Simulation summary

orthorhombic CuTa₂O₆ (space group Pbcn, No. 60) by r²SCAN -> formation energy -2.5 eV atom⁻¹
monoclinic Tl₂CeNpSe₄ (space group P2/m, No. 10) by r2SCAN+rVV10 -> formation energy -1.5 eV atom⁻¹
cubic HfFeIrAl (space group F4̄3m, No. 216) by r²SCAN -> formation energy -0.7 eV atom⁻¹
trigonal FrAu₃S₂ (space group P3̄m1, No. 164) by r2SCAN+SOC -> formation energy -0.6 eV atom⁻¹